Simulation summary

formula & symmetry & method & result \\
\hline
B20 CrGe & P2_13, no. 198 & GGA-PBEsol & cell volume 103.8 Å³; number of formula units Z 4 \\
ZrBiSe (zirconium bismuth selenide) & Immm, no. 71 & MACE-MPA-0 (machine-learned potential) & cell volume 300.6 Å³; number of atoms in the cell 12 \\
Ca2HfSe4 & Pbam & r²SCAN+rVV10 & cell volume (14 atoms) 356.6 Å³ \\
SrMn4O8 (strontium manganese oxide) & C2/m, no. 12 & HSE & cell volume (Z = 2) 357.0 Å³; volume per atom 13.73 Å³ \\